First-principles data

Calculations on BaIrGa4 (Pmma) with r²SCAN yield a number of 5p electrons per barium atom in filled states of 5.9, a centroid of the occupied Ba 5p PDOS (EF = 0) of -13.56 eV, a number of 5d electrons per iridium atom in filled states of 8.1, a centroid of the occupied Ir 5d PDOS (EF = 0) of -3.17 eV, a number of 4s electrons per gallium atom in filled states of 1.2 and a centroid of the occupied Ga 4s PDOS (EF = 0) of -6.14 eV.
Calculations on Bi2O2BrI (P4mm) with LDA (remark: doubtful) yield a hole effective mass mh* harmonically averaged over directions of 0.652 m_e.
With HSE06, we obtain for Sc(NH3)Cl3 (P-1, triclinic) a theoretical bandgap of 5.29 eV.
With r²SCAN+D3(BJ), we obtain for ZnPI (Cmcm, orthorhombic) a ρ_calc of 4.616 g/cm^3, an average nearest-neighbor distance of 2.420 Å, a lattice parameter a of 4.045 Å, a unit-cell parameter b of 20.95 Å, a c lattice constant of 3.791 Å and a mean bond length between the P site and its 4 nearest neighbours of 2.330 Å.
Calculations on LaMgAgSn2 (I-4m2, tetragonal) with r²SCAN yield a 400–700 nm absorption cross section per volume of a sphere in water in the small-particle limit of 14 μm²/μm³ and a 700–1350 nm absorption cross section per volume of a sphere in water in the small-particle limit of 6.7 μm²/μm³.
Calculations on Cu2CdGeSSe3 (Cm, monoclinic) (P = 3 GPa) with r²SCAN yield a softest optical mode frequency at q = 0 (negative if unstable) of 43.93 1/cm.
Calculations on MnLi3Zn4 (P4/mmm) with PBEsol+DMFT yield a largest screened d-shell local moment in the paramagnetic phase of 2.676 Bohr magnetons and a largest instantaneous d-shell magnetic moment of 3.012 Bohr magnetons.
Calculations on Tb2Cu(SO4)2(TeO3)2 (P-1, triclinic) (at a temperature of 600 K) with r²SCAN yield a cubic-to-harmonic force ratio in percent at classical thermal displacements of 19, a four-phonon scattering as a percentage of all scattering of heat-carrying phonons of 25 and a tunnelling contribution as a percentage of thermal conductivity of 33.
With r²SCAN, we obtain for Rb2MnH5 (P4/mmm) a T_ord (mean field) of 344 K, a Curie–Weiss temperature of -255 K, a spin wave (SW) bandwidth WSW of 54 meV, a maximum spin-wave velocity of 32 km/s and a spin-wave velocity along the slowest direction of 1.8 km/s.
With r²SCAN, we obtain for Ag2Sc2US6 (C2/m) a ΔEf of -1.52 eV per atom.
Calculations on HfFe4Pt (F-43m, cubic) with r²SCAN yield a ρ_calc of 12.1 g/cm^3.
Calculations on CrTaNbO6 (P42nm, tetragonal) with r²SCAN+U yield an in-plane (ab) electron effective mass of 1.3 m_e and an electron effective mass along the c axis of 33 m_e.